Computed values

Task: estimate the r2SCAN result for CuScOS (space group P4/nmm).
Answer: square root of the c-axis mean-square displacement (MSD) of S at 298 K 0.087 angstrom and rms thermal displacement of S atoms normal to the c axis at 298 K 0.113 angstrom

Q: What does r2SCAN give for PtNi<sub>2</sub>Y<sub>5</sub> (space group #140)?
A: The volume per atom is 23.1 Å³ per atom.